First-principles data

compound, symmetry, theory, result
Y3Pt8Zn, R3m, r²SCAN, interband contribution to ε_2 at 0.5 eV 64; interband contribution to ε_2 at 0.75 eV 42; interband contribution to ε_2 at 1 eV 41; interband contribution to ε_2 at 1.25 eV 23; interband contribution to ε_2 at 1.5 eV 20; interband contribution to ε_2 at 2 eV 23
ScMgZnGa, F-43m, r²SCAN, interband contribution to ε_2 at 3 eV 22; interband contribution to ε_2 at 5 eV 5.8
BaIrCuZn, R3m, r²SCAN, interband contribution to ε_2 at 3 eV 7.6; interband contribution to ε_2 at 5 eV 3.4
Hf3Rh2CuAl3, P-62m, r²SCAN, interband contribution to ε_2 at 0.5 eV 9.1; interband contribution to ε_2 at 0.75 eV 17; interband contribution to ε_2 at 1 eV 43; interband contribution to ε_2 at 1.25 eV 49; interband contribution to ε_2 at 1.5 eV 33; interband contribution to ε_2 at 2 eV 24
Ca2CuSn2, C2/m, r²SCAN, interband contribution to ε_2 at 3 eV 13; interband contribution to ε_2 at 5 eV 6.2
PdRhSe3, R-3, r²SCAN, interband contribution to ε_2 at 3 eV 15; interband contribution to ε_2 at 5 eV 3.7
Mg6In2N, P4/mmm, r²SCAN, interband contribution to ε_2 at 0.5 eV 69; interband contribution to ε_2 at 0.75 eV 50; interband contribution to ε_2 at 1 eV 32; interband contribution to ε_2 at 1.25 eV 28; interband contribution to ε_2 at 1.5 eV 25; interband contribution to ε_2 at 2 eV 21
V2MnGa, Immm, r²SCAN, interband contribution to ε_2 at 3 eV 22; interband contribution to ε_2 at 5 eV 9.4